DFT results

Sn2Au2Ba (I4/mmm) / r2SCAN / electrons per atom (filled shells, Sn 5p) 3.2 / band centre from the Fermi level (filled shells, Sn 5p) -2.86 eV
Cu4Pd7Ti (P-3m1) / r2SCAN / electrons per atom (filled shells, Ti 3d) 2.7 / band centre from the Fermi level (filled shells, Ti 3d) -3.05 eV / electrons per atom (filled shells, Pd 4d) 9.4 / band centre from the Fermi level (filled shells, Pd 4d) -2.88 eV / electrons per atom (filled shells, Cu 3d) 9.8 / band centre from the Fermi level (filled shells, Cu 3d) -2.29 eV
BiSn5In7 (Cm) / r2SCAN / electrons per atom (filled shells, Sn 5p) 2.4 / band centre from the Fermi level (filled shells, Sn 5p) -2.93 eV / electrons per atom (filled shells, Bi 6s) 1.8 / band centre from the Fermi level (filled shells, Bi 6s) -10.81 eV / electrons per atom (filled shells, Bi 6p) 3.1 / band centre from the Fermi level (filled shells, Bi 6p) -2.61 eV
Ce3CaRb3Se8 (R-3m) / r2SCAN+rVV10 / electrons per atom (filled shells, Rb 4p) 6.0 / band centre from the Fermi level (filled shells, Rb 4p) -11.07 eV / electrons per atom (filled shells, Ce 5d) 2.0 / electrons per atom (filled shells, Ce 4f) 1.0 / band centre from the Fermi level (filled shells, Ce 4f) -1.01 eV / electrons per atom (filled shells, Se 4p) 4.8
NpGa2TlBr6 (P21/c) / r2SCAN+U / electrons per atom (filled shells, Np 6d) 1.7 / electrons per atom (filled shells, Np 5f) 4.2 / band centre from the valence band top (filled shells, Np 5f) -0.41 eV / electrons per atom (filled shells, Br 4p) 5.3 / band centre from the valence band top (filled shells, Br 4p) -2.49 eV
C18H30N4O8S2 (P-1) / r2SCAN+rVV10 / electrons per atom (filled shells, C 2p) 2.7 / band centre from the valence band top (filled shells, C 2p) -5.47 eV / electrons per atom (filled shells, H 1s) 0.6 / band centre from the valence band top (filled shells, H 1s) -5.62 eV / electrons per atom (filled shells, O 2p) 4.7 / band centre from the valence band top (filled shells, O 2p) -3.34 eV
MgRhPt3 (Cmcm) / r2SCAN / electrons per atom (filled shells, Rh 4d) 8.4 / band centre from the Fermi level (filled shells, Rh 4d) -2.47 eV / electrons per atom (filled shells, Pt 5d) 9.0 / band centre from the Fermi level (filled shells, Pt 5d) -3.43 eV
Pd7Pt2Bi2 (Imm2) / r2SCAN / electrons per atom (filled shells, Bi 6p) 3.0 / band centre from the Fermi level (filled shells, Bi 6p) -4.19 eV
AuPd5Ba8 (I-4) / r2SCAN / electrons per atom (filled shells, Ba 5p) 6.0 / band centre from the Fermi level (filled shells, Ba 5p) -14.13 eV / electrons per atom (filled shells, Pd 4d) 9.7 / band centre from the Fermi level (filled shells, Pd 4d) -2.66 eV / electrons per atom (filled shells, Au 5d) 9.8 / band centre from the Fermi level (filled shells, Au 5d) -4.71 eV
AuPdRb5O2 (P4/mmm) / r2SCAN+rVV10 / electrons per atom (filled shells, Rb 4p) 5.9 / band centre from the Fermi level (filled shells, Rb 4p) -12.27 eV / electrons per atom (filled shells, Pd 4d) 9.2 / band centre from the Fermi level (filled shells, Pd 4d) -1.67 eV / electrons per atom (filled shells, Au 5d) 9.9 / band centre from the Fermi level (filled shells, Au 5d) -4.33 eV
Sc8PTe4S3 (R-3m) / r2SCAN / electrons per atom (filled shells, Te 5p) 4.7 / band centre from the Fermi level (filled shells, Te 5p) -3.91 eV / electrons per atom (filled shells, S 3p) 4.7 / band centre from the Fermi level (filled shells, S 3p) -5.65 eV
HfK2Si3O9 (P63/m) / r2SCAN / electrons per atom (filled shells, O 2p) 5.1 / band centre from the valence band top (filled shells, O 2p) -2.31 eV
PdNi3Ti2ZrAs4 (Pm) / r2SCAN / electrons per atom (filled shells, Pd 4d) 9.2 / band centre from the Fermi level (filled shells, Pd 4d) -3.94 eV / electrons per atom (filled shells, As 4s) 1.6 / band centre from the Fermi level (filled shells, As 4s) -12.26 eV / electrons per atom (filled shells, As 4p) 3.8 / band centre from the Fermi level (filled shells, As 4p) -4.40 eV
Fe2VSe4 (Cm) / r2SCAN+rVV10 / electrons per atom (filled shells, Fe 3d) 6.5 / band centre from the Fermi level (filled shells, Fe 3d) -3.45 eV / electrons per atom (filled shells, V 3d) 3.9 / band centre from the Fermi level (filled shells, V 3d) -2.18 eV / electrons per atom (filled shells, Se 4p) 4.5 / band centre from the Fermi level (filled shells, Se 4p) -3.52 eV
HfTe6Cl6 (Pbcm) / r2SCAN+rVV10 / electrons per atom (filled shells, Hf 5d) 2.4 / electrons per atom (filled shells, Te 5s) 1.9 / band centre from the valence band top (filled shells, Te 5s) -10.98 eV / electrons per atom (filled shells, Te 5p) 3.8 / band centre from the valence band top (filled shells, Te 5p) -2.72 eV / electrons per atom (filled shells, Cl 3p) 5.5
NbMnRhGa (F-43m) / r2SCAN / electrons per atom (filled shells, Nb 4d) 4.2 / band centre from the Fermi level (filled shells, Nb 4d) -3.01 eV / electrons per atom (filled shells, Mn 3d) 5.7 / band centre from the Fermi level (filled shells, Mn 3d) -2.57 eV / electrons per atom (filled shells, Rh 4d) 8.2 / band centre from the Fermi level (filled shells, Rh 4d) -3.60 eV
MgCu3P2 (C2/m) / r2SCAN / electrons per atom (filled shells, Cu 3d) 9.7 / band centre from the Fermi level (filled shells, Cu 3d) -3.74 eV / electrons per atom (filled shells, P 3p) 4.4 / band centre from the Fermi level (filled shells, P 3p) -4.66 eV
Cu3K2RbP2 (R-3m) / r2SCAN / electrons per atom (filled shells, Rb 4p) 6.0 / band centre from the valence band top (filled shells, Rb 4p) -12.21 eV / electrons per atom (filled shells, K 3p) 6.0 / band centre from the valence band top (filled shells, K 3p) -14.47 eV / electrons per atom (filled shells, Cu 3d) 9.8 / band centre from the valence band top (filled shells, Cu 3d) -2.10 eV
ZnSrTeO5 (C2/c) / r2SCAN / electrons per atom (filled shells, O 2p) 5.2 / band centre from the valence band top (filled shells, O 2p) -2.25 eV
NaYbF4 (P1) / r2SCAN / electrons per atom (filled shells, Yb 5d) 0.9 / band centre from the valence band top (filled shells, Yb 5d) -3.69 eV / electrons per atom (filled shells, Yb 4f) 13 / band centre from the valence band top (filled shells, Yb 4f) -1.11 eV / electrons per atom (filled shells, F 2p) 5.6 / band centre from the valence band top (filled shells, F 2p) -2.72 eV
RuCoTiSc (F-43m) / r2SCAN / electrons per atom (filled shells, Ru 4d) 7.5 / band centre from the Fermi level (filled shells, Ru 4d) -2.59 eV
SnGaCl3 (R-3) / r2SCAN+rVV10 / electrons per atom (filled shells, Cl 3p) 5.4 / band centre from the valence band top (filled shells, Cl 3p) -2.53 eV
BaAgSb2 (P4/nmm) / r2SCAN+rVV10 / electrons per atom (filled shells, Ba 5p) 6.0 / band centre from the Fermi level (filled shells, Ba 5p) -13.31 eV / electrons per atom (filled shells, Ag 4d) 9.8 / band centre from the Fermi level (filled shells, Ag 4d) -4.58 eV / electrons per atom (filled shells, Sb 5s) 1.8 / band centre from the Fermi level (filled shells, Sb 5s) -8.82 eV
Al3Ni12Co (P4/mmm) / r2SCAN / electrons per atom (filled shells, Co 3d) 7.7 / band centre from the Fermi level (filled shells, Co 3d) -3.02 eV / electrons per atom (filled shells, Ni 3d) 8.8 / band centre from the Fermi level (filled shells, Ni 3d) -2.19 eV / electrons per atom (filled shells, Al 3p) 2.4 / band centre from the Fermi level (filled shells, Al 3p) -4.40 eV
C6H5NS4 (P21/c) / r2SCAN+rVV10 / electrons per atom (filled shells, C 2p) 2.7 / band centre from the valence band top (filled shells, C 2p) -5.68 eV / electrons per atom (filled shells, H 1s) 0.6 / band centre from the valence band top (filled shells, H 1s) -6.32 eV / electrons per atom (filled shells, N 2p) 3.5 / band centre from the valence band top (filled shells, N 2p) -3.87 eV
HfNb3Cr8 (P3m1) / r2SCAN / electrons per atom (filled shells, Hf 5d) 3.0 / band centre from the Fermi level (filled shells, Hf 5d) -2.18 eV / electrons per atom (filled shells, Nb 4d) 4.2 / band centre from the Fermi level (filled shells, Nb 4d) -2.30 eV / electrons per atom (filled shells, Cr 3d) 5.2 / band centre from the Fermi level (filled shells, Cr 3d) -1.99 eV
Ru5Sc2GeB2 (P4/mbm) / r2SCAN / electrons per atom (filled shells, Sc 3d) 1.7 / band centre from the Fermi level (filled shells, Sc 3d) -2.20 eV / electrons per atom (filled shells, Ru 4d) 7.4 / band centre from the Fermi level (filled shells, Ru 4d) -2.42 eV / electrons per atom (filled shells, Ge 4s) 1.3 / band centre from the Fermi level (filled shells, Ge 4s) -9.58 eV
C8H12CuN6O8 (P21/c) / r2SCAN+rVV10 / electrons per atom (filled shells, Cu 3d) 9.2 / band centre from the valence band top (filled shells, Cu 3d) -1.93 eV / electrons per atom (filled shells, C 2p) 2.6 / band centre from the valence band top (filled shells, C 2p) -5.52 eV / electrons per atom (filled shells, O 2p) 4.6 / band centre from the valence band top (filled shells, O 2p) -3.53 eV
LaTlP2Se6 (P21/c) / r2SCAN+rVV10 / electrons per atom (filled shells, Tl 6s) 2.0 / band centre from the valence band top (filled shells, Tl 6s) -3.90 eV / electrons per atom (filled shells, Tl 6p) 0.9 / electrons per atom (filled shells, La 5d) 1.7 / electrons per atom (filled shells, La 4f) 0.2 / band centre from the valence band top (filled shells, La 4f) -1.30 eV
Mo4CoK4O15 (P-1) / r2SCAN+U / electrons per atom (filled shells, K 3p) 6.0 / band centre from the valence band top (filled shells, K 3p) -11.41 eV / electrons per atom (filled shells, Co 3d) 7.1 / band centre from the valence band top (filled shells, Co 3d) -2.30 eV / electrons per atom (filled shells, Mo 4d) 3.4 / band centre from the valence band top (filled shells, Mo 4d) -4.13 eV
CuSrLiF6 (P312) / r2SCAN / electrons per atom (filled shells, Cu 3d) 8.7 / band centre from the valence band top (filled shells, Cu 3d) -3.09 eV / electrons per atom (filled shells, F 2p) 5.7 / band centre from the valence band top (filled shells, F 2p) -1.81 eV
PtSrKO3 (C2/m) / r2SCAN / electrons per atom (filled shells, K 3p) 6.0 / band centre from the Fermi level (filled shells, K 3p) -12.98 eV / electrons per atom (filled shells, Pt 5d) 8.0 / band centre from the Fermi level (filled shells, Pt 5d) -3.45 eV / electrons per atom (filled shells, O 2p) 5.1 / band centre from the Fermi level (filled shells, O 2p) -3.01 eV